First-principles data

Crystal & Theory & Log10 of the holes per cm³ & Log10 of the solubility per cm³ & Supersaturation [eV] \\
\hline
ZnTe, doped with 10^17.25 cm⁻³ Cu, grown at 800 °C with anion share 0.85 & r2SCAN & 18.71 & 20.51 & -1.12 \\